DFT results

Crystal  Space group  Method  Result
Ca4FeNi2C5  C2/m  DFT-r2SCAN  bulk-to-shear modulus ratio 2.32; longitudinal elastic wave velocity (vl) 6.11 km s⁻¹; S-wave velocity VS 3.20 km s⁻¹; vm 3.58 km s⁻¹; Debye temperature θD 424 K; lower limit of lattice thermal conductivity 1.1 W/mK
CsBeBr3  C2/m, no. 12  optPBE-vdW  heat of formation -1.69 eV atom⁻¹
CdGaAsSe  R3m, no. 160  DFT-HSE06  calculated minimum direct band gap 1.07 eV
pyrite-type MgSe2  -  DFT-HSE06  calculated minimum direct band gap 2.87 eV